Simulation summary

Task: estimate the DFT (r2SCAN) result for tetragonal barium carbodiimide.
Answer: unit cell volume (Z = 4) 261.3 Å³ and volume per atom 16.33 Å³

Q: What does DFT (r2SCAN) give for SrYGa (space group Pnma)?
A: The cell volume V is 367.9 Å³, the number of atoms in the cell is 12 and the volume per atom is 30.66 Å³.

Task: estimate the DFT (PBEsol) result for CsMnFeCl₆ (space group P312) (remark: not the ground state).
Answer: unit cell volume 265.9 Å³ and number of formula units Z 1

Q: What does DFT (r2SCAN) give for TiAuAl (space group I4mm)?
A: The cell volume V (Z = 2) is 96.98 Å³.

Task: estimate the DFT (r2SCAN) result for η-Zr₃V₃N.
Answer: unit cell volume (112 atoms) 1808 Å³ and volume per atom 16.14 Å³

Q: What does PBE+D3(BJ) give for ordered InP₀.₂₅Sb₀.₇₅ (space group P3m1)?
A: The unit cell volume is 263.1 Å³ and the number of atoms in the cell is 8.

Q: What does DFT (PBEsol) give for TaWMoP₃ (space group R3)?
A: The unit cell volume (hexagonal axes, Z = 3) is 263.2 Å³ and the volume per atom is 14.62 Å³.

Task: estimate the SevenNet-0 (machine-learned potential) result for Ba₆ScAl₃O₁₂ (space group Amm2).
Answer: conventional cell volume 691.8 Å³, number of formula units Z 2 and volume per atom 15.72 Å³